First-principles data

MgAu8Al2 (space group C2/m) was studied in DFT (r2SCAN), where its E_hull equals 15 meV atom⁻¹, its cohesive energy per atom equals 3.61 eV/atom, its N(E_F) equals 0.21 per eV per atom, its band-structure Sommerfeld coefficient γ_band equals 5.6 mJ/(mol K²), its density ρ equals 14.76 g/cm3 and its formation energy per atom including spin-orbit coupling equals -0.328 eV/atom.
Within r2SCAN+rVV10, Bi10Te3 (space group R-3m) is found to have an entropy of lattice vibrations at 50 K of 173 J/(mol K), an entropy of lattice vibrations at 100 K of 354 J/(mol K), an entropy of lattice vibrations at 200 K of 564 J/(mol K), an entropy of lattice vibrations at 298 K of 692 J/(mol K), an entropy of lattice vibrations at 600 K of 916 J/(mol K) and an entropy of lattice vibrations at 1000 K of 1082 J/(mol K).